Calculated properties

Compound & Space group & Case & Theory & Remark & Result & observed \\
\hline
LaGeSi & I$\bar{4}$m2 & - & PBEsol with the coupling to phonons & - & Sommerfeld constant γ 6.47 mJ/(mol K²) & - \\
SnZnY & P6$_{3}$/mmc & - & PBEsol+SOC & - & density of states N(E) averaged over approximately E$_{F}$ ± 0.2 eV 0.450 states/eV per atom & - \\
In$_{3}$Se$_{3}$Cl & P3m1 & - & HSE06+D3 & - & computed bandgap energy 1.20 eV & - \\
Sb$_{2}$Se$_{3}$ & Pnma & ultrathin sheet, thickness of 3 layers & rev-vdW-DF2 & - & energy of cleavage 0.45 J m-2 & - \\
In$_{2}$CuAg & Pmm2 & - & MACE-MPA-0 (machine-learned potential) & - & compression modulus 40 GPa & - \\
NaI$_{3}$Br$_{3}$ & P1 & - & r2SCAN+rVV10 & - & mass density 4.36 g/cm^3; crystal binding energy relative to isolated atoms 1.96 eV atom⁻¹ & - \\
CuCoF6 & C2/c & - & r2SCAN+U & - & mass density 4.46 g/cm^3 & - \\
Gd$_{2}$Ba$_{5}$Te$_{4}$Se$_{4}$ & Cmmm & - & r2SCAN+rVV10 & - & magnetic moment 0.00 μB/atom & - \\
LaZn & Pm-3m & - & PBEsol & without LO-TO splitting & highest Γ-point phonon frequency 123 1/cm & - \\
SrK$_{2}$C$_{2}$O$_{6}$ & R$\bar{3}$m & - & r2SCAN & - & effective mass of electrons 0.69 m_0 & - \\
zinc-blende CdS & F$\bar{4}$3m & - & PBEsol & doubtful & ε$_{s}$ 9.9 & CdS (wurtzite, zincblende): static permittivity = 8.9 (300 K) \\
rock-salt NaCl & Fm$\bar{3}$m & - & HSE06@PBE & - & computed bandgap energy 6.46 eV & band gap = 8.72 eV (from Wannier series limit, n=1 and 2 lines, optical exciton series) \\
AlB2-type NbB$_{2}$ & P6/mmm & - & time-dependent LDA & - & energy of the dominant peak in the electron energy-loss spectrum from time-dependent DFT 24.5 eV & - \\
Cs3TaS4 & I-43m & - & HSE06 & - & computed minimum direct energy gap 3.68 eV & - \\
HfS2 & P-3m1 & - & r2SCAN & - & mass density 5.70 g/cm^3; energy above the lowest-energy combination of other phases -96 meV per atom; crystal binding energy relative to isolated atoms 5.89 eV atom⁻¹ & density = 6.03 g/cm³ (hexagonal, theoretical density) \\
LuSc2Ru & I-42m & - & r2SCAN, from the Fermi surface & - & ⟨ω$_{p}$⟩ 1.63 eV & - \\